crystal	symmetry	functional	remark	result
Pd2PtAl2	Cmc21	r²SCAN	elastically unstable	elastic constant (C11) 259 GPa; elastic constant (C12) 126 GPa; elastic constant (C13) 146 GPa; elastic constant (C22) 249 GPa; elastic constant (C23) 98.1 GPa; elastic constant (C33) 246 GPa
monoclinic Y$_{6}$C$_{2}$O$_{3}$N	C2/m, #12	r²SCAN	-	elastic constant (C46) -1.2 GPa
orthorhombic MgSeO$_{3}$ (magnesium selenite)	Pnma, #62	r²SCAN	-	elastic constant (C44) 87.0 GPa; elastic constant (C55) 59.8 GPa; elastic constant (C66) 57.3 GPa
monoclinic Y$_{2}$Co$_{2}$Ga	C2/c, #15	r²SCAN	-	elastic constant (C46) -1.5 GPa